First-principles data

Crystal & Symmetry & System & Theory & Result \\
\hline
YCu2ScSe4 & P3m1 & interstitial H & the study of a defect (r2SCAN, against HSE06's band edges) & defect formation energy for a midgap Fermi level, minimized over the allowed atomic chemical potentials 1.77 eV \\
tetragonal BaIn$_8$ & I4/mmm, no. 139 & - & r²SCAN & 5p orbital population per Ba atom (occupied states) 5.9; mean energy of the filled barium 5p states measured from the Fermi level -13.98 eV; 5s orbital population per In atom (occupied states) 1.3; mean energy of the filled indium 5s states measured from the Fermi level -4.70 eV; 5p orbital population per In atom (occupied states) 1.8; mean energy of the filled indium 5p states measured from the Fermi level -3.20 eV \\